Computed values

Compound & Symmetry & Theory & Remark & Excess enthalpy over a mechanical mixture of P4/mmm TaRu$_{3}$Al$_{2}$ and P4/mmm TaRu$_{3}$Zn$_{2}$ [meV/atom] \\
\hline
TaRu$_{3}$AlZn & I4/mmm & HSE06 & doubtful & 11.80 \\